AgGa2Al5 (space group Fmmm) | MS-PBEl | DOS near EF (about ±0.2 eV): 0.322 states/eV per atom
B2 CoGa | DFT (r2SCAN) | shear modulus μ: 93 GPa | E-modulus: 239 GPa
CaRe4Si2 (space group P42/mnm) | DFT (r2SCAN) | V/N: 15.9 Å3/atom
ordered Ge0.125Si0.875 (space group Cm) | Tersoff (force field) | min. optical phonon freq. at Γ (imag. as negative): 143.0 cm^-1
K2AcPuS4 (space group P2/m) | hybrid DFT (HSE06) | calculated VBM–CBM gap: 2.41 eV
cubic CdS(110)/ZnTe(110) interface | r2SCAN+rVV10 with HSE06 band edges | valence-band offset (film minus the substrate): -1.27 eV
wurtzite ZnO (space group P6_3mc), sodium–sulfur defect pair (Na_Zn–S_O) | PBE0 (remark: Na_Zn–S_O(+5) can rearrange into a lower defect; the host may rearrange around Na_Zn–S_O(+5); Na_Zn–S_O(+5) may not be converged) | (5+/3+) level relative to the valence band maximum: 0.98 eV
Cu6TiVSe8 (space group P-4m2) | DFT (r2SCAN) | shear modulus μ: 20.4 GPa | E-modulus: 51.3 GPa | Poisson's ratio (μ): 0.26 | density ρ: 5.21 g/cm3 | inverse volume compressibility: 35.7 GPa | universal anisotropy index A^U: 0.25
ordered GeTe0.875Se0.125 (space group R3m), (11-20) surface plane, terminated by a half-occupied layer of Ge2Te4 over Ge, from the bulk band edges | r2SCAN+rVV10 | surface electron affinity (EA): 4.15 eV
Y5Ir4Zn (space group P4/mmm) | DFT (r2SCAN) | magnitude of the Ir spin magnetic moment with spin-orbit coupling: 0.22 Bohr magnetons
ZnHfN2 (space group P3m1), chlorine at an interstitial site | r2SCAN, against HSE06's band edges | EC − ED: 1.82 eV | distance of the deepest charge transition level from the closer band edge: 1.54 eV | energy of the defect's acceptor level (E_VBM = 0): 1.54 eV
Zr6VNiO2 (space group Amm2) | hybrid DFT (HSE06) | calculated VBM–CBM gap: 0.00 eV
Ta5Ga2As (space group Fmmm) | DFT (r2SCAN) | ΔEf: -0.39 eV atom⁻¹
BaMgPF (space group P4/nmm) | DFT (r2SCAN) | distance to the convex hull: 0.0 meV/atom | E_coh: 4.31 eV atom⁻¹ | density ρ: 3.96 g/cm3
C8HCsN4O2 (space group P-1) | r2SCAN+rVV10 | principal component of the electric field gradient at the cesium site: -3.08 ×10²¹ V/m² | quadrupole asymmetry parameter for cesium: 0.34 | size of the Cs NMR quadrupolar coupling CQ: 0.255 MHz | highest nuclear quadrupole resonance frequency of cesium: 0.054 MHz | principal component of the electric field gradient at the hydrogen site: 2.68 ×10²¹ V/m² | quadrupole asymmetry parameter for hydrogen: 0.20
Cs3RbZn2Ge2 (space group Pm) | hybrid DFT (HSE06) | calculated lowest direct bandgap: 0.84 eV | calculated band gap including spin-orbit coupling: 0.84 eV
GaGeO3 (space group P-31m) | GW (G0W0 from r2SCAN) | calculated VBM–CBM gap: 4.76 eV
α-quartz SiO2, As_i diffusion, 1- charge state | DFT (r2SCAN) | migration barrier height along [0 0 1]: 0.84 eV | upper-bound estimate of the three-dimensional migration energy barrier: 1.23 eV
C20H18CdN2O10 (space group P-1) | r2SCAN+rVV10 | C45: -3.0 GPa | C46: -2.3 GPa | C56: 1.9 GPa
β-CaB4O7, vacant boron site, 4b position, fractional coordinates 0.25, 0.82, 0.02 | r2SCAN with HSE06 band edges (remark: further charges may be stable) | ZPL (e⁻ capture at q = -2): 4.84 eV | dFC (electron capture, initial charge state -2): 1.45 eV | average phonon energy ⟨ħω⟩ for electron trapping at a defect of charge -2: 98 meV | lower bound on the Huang–Rhys factor S for electron capture in charge state -2: 14.8 | classical barrier for nonradiative electron capture in the -2 charge state: 1.97 eV | photoluminescence peak energy for radiative recombination of a conduction-band electron with the defect in charge state -2: 3.39 eV
ZnN2F2 (space group C2/m), at 1 GPa | HSE06+D3(BJ) (remark: doubtful) | min. optical phonon freq. at Γ (imag. as negative): 62.20 cm^-1
V4AlSn (space group P3m1) | DFT (r2SCAN) | calculated VBM–CBM gap: 0.00 eV
Nd2Cu2O5 (space group Pbam) | r2SCAN and HSE06 | highest polar LO phonon frequency: 739 cm^-1
Hf2Zr2O (space group P4/mmm) | DFT (PBEsol) | elastic constant C33: 220.3 GPa | elastic constant C44: 88.33 GPa | Poisson's ratio νH in the Hill approximation: 0.276 | longitudinal wave speed cL in a polycrystal: 4.856 km s⁻¹ | shear sound speed (polycrystalline): 2.699 km s⁻¹ | Debye temperature (elastic): 342.2 K
Co2VGa (space group Fm-3m), (100) surface, ending in half a plane of Co over VGa | DFT (r2SCAN) | surface energy: 3.00 J/m²
GaTi2VO8 (space group P2/c) | r2SCAN+rVV10 | V/N: 9.9 Å3/atom
VSbF2 (space group C2/m) | r2SCAN+U+rVV10 (remark: has imaginary modes; without LO-TO splitting) | highest-frequency Γ mode without LO–TO splitting: 431 cm^-1
PuPd6Au (space group P4/mmm) | DFT (r2SCAN) | gold 5d occupation number per atom: 9.7 | centroid of the occupied Au 5d PDOS (EF = 0): -4.03 eV
ordered CuGaTe0.5Se1.5 (space group C2) | r2SCAN+rVV10 | V/N: 22.8 Å3/atom
Sc2MgAu6 (space group C2/m) | DFT (r2SCAN) | nearest-neighbour bond length d(Mg–Au): 2.82 angstrom | nearest-neighbour bond length d(Sc–Au): 2.85 angstrom
Ba3InCl3F6 (space group P63/m), (10-10) surface, ending in Cl over Ba and 2 F, from the bulk band edges | hybrid DFT (HSE06) | surface ionisation energy: 7.47 eV
La4MgMo2O12 (space group P-1) | Boltzmann equation in r2SCAN+U | κC/(κP + κC) at T = 300 K (r2SCAN+U phonon BTE): 18.16 % | mode-averaged phonon linewidth normalized by frequency at 300 K in r2SCAN with a Hubbard U correction: 4.0 %